According to SevenNet-0 (machine-learned potential), Co (Fm-3m) has a cell volume V (4 atoms) of 43.70 Å³ and a volume per atom of 10.93 Å³.
According to PBEsol+D3(BJ), CdMg3S4 (Cmmm) has a cell volume V of 282.5 Å³ and a number of formula units Z of 2.
At the PBEsol level, MgRhZr2 (P4mm) shows a cell volume V (Z = 1) of 76.62 Å³.
According to PBE, BrCl3In4 (Cm) has a cell volume V of 514.0 Å³, a number of formula units Z of 2 and a volume per atom of 32.12 Å³.
At the PBE+U level, NaFe2AgF7 (Imma) shows a cell volume V of 613.4 Å³ and a number of atoms in the cell of 44.
According to r2SCAN, Al5Ba2Cu3 (Ibam) has a cell volume V of 865.2 Å³ and a number of atoms in the cell of 40.
At the HSE06 level, InAl3Sb4 (R3m) shows a cell volume V (hexagonal axes, 24 atoms) of 737.1 Å³.
At the HSE06 level, beryllium orthosilicate (Be2SiO4) (R-3) shows a cell volume V (hexagonal axes) of 1110 Å³ and a number of atoms in the cell of 126.
At the r2SCAN+rVV10 level, Lu3InSe6 (Pm) shows a cell volume V (Z = 2) of 485.6 Å³.
At the GFN1-xTB (tight binding) level, B8N7P (P3m1) shows a cell volume V of 106.4 Å³ and a number of formula units Z of 1.
According to PET-MAD-S 1.6 (machine-learned potential), LaNi2As2 (I4/mmm) has a cell volume V (10 atoms) of 173.3 Å³.
At the LDA level, rubidium iron molybdate (RbFeMo2O8) (P-3m1) shows a cell volume V (Z = 1) of 185.5 Å³.
According to MACE-MPA-0 (machine-learned potential), Ba3Zr2S7 (I4/mmm) has a cell volume V of 651.3 Å³ and a number of atoms in the cell of 24.
According to r2SCAN+D4, Bi8Se3 (R-3m) has a cell volume V (hexagonal axes) of 1080 Å³, a number of formula units Z of 3 and a volume per atom of 32.72 Å³.
At the PBE level, HfK2Te3 (Cmc21) shows a cell volume V of 988.3 Å³ and a number of formula units Z of 4.
According to PBE, CsKPt2Te4 (Cm) has a cell volume V (16 atoms) of 578.9 Å³.
At the r2SCAN+D3 level, In3La (Pm-3m) shows a cell volume V (4 atoms) of 106.2 Å³ and a volume per atom of 26.54 Å³.
According to SevenNet-l3i5 (machine-learned potential), GeNi3PtSi3 (Pm) has a cell volume V (8 atoms) of 106.2 Å³ and a volume per atom of 13.28 Å³.
According to HSE06, As2CaZn2 (P-3m1) has a cell volume V (5 atoms) of 105.8 Å³.
At the PBEsol level, CaCu2Mg5 (Immm) shows a cell volume V (Z = 2) of 339.2 Å³.
At the HSE06 level, Mg8Mn3O11 (R-3m) shows a cell volume V (hexagonal axes) of 640.9 Å³ and a number of atoms in the cell of 66.
According to r2SCAN, Mo6S8Tb (R-3) has a cell volume V (hexagonal axes) of 818.6 Å³ and a number of formula units Z of 3.
At the r2SCAN level, AgSi2Y5 (I4/mcm) shows a cell volume V (Z = 4) of 810.6 Å³ and a volume per atom of 25.33 Å³.
At the PBEsol level, CuPtO3 (Cmmm) shows a cell volume V of 214.7 Å³ and a number of atoms in the cell of 20.
According to r2SCAN, NbTc2V (Fm-3m) has a cell volume V of 237.3 Å³ and a number of atoms in the cell of 16.
According to r2SCAN, Ba2GaIn4Zn3 (P-4m2) has a cell volume V (Z = 1) of 256.3 Å³ and a volume per atom of 25.63 Å³.
According to r2SCAN, Al4Cu15 (P4/mmm) has a cell volume V of 233.8 Å³ and a number of formula units Z of 1.
According to PET-OMat-S (machine-learned potential), HfNTi (Cmmm) has a cell volume V of 167.4 Å³, a number of atoms in the cell of 12 and a volume per atom of 13.95 Å³.
According to r2SCAN+U, O7SrV3 (Pmmn) has a cell volume V (Z = 2) of 298.5 Å³.
According to MACE-MPA-0 (machine-learned potential), AlB3P4 (P-4m2) has a cell volume V of 107.4 Å³ and a number of formula units Z of 1.
At the r2SCAN+U level, Cr3Li4O16V3W2 (P1) shows a cell volume V of 285.0 Å³ and a number of formula units Z of 1.
At the r2SCAN level, Fe2Mg3S8Sn (R-3m) shows a cell volume V (hexagonal axes) of 839.6 Å³ and a number of atoms in the cell of 42.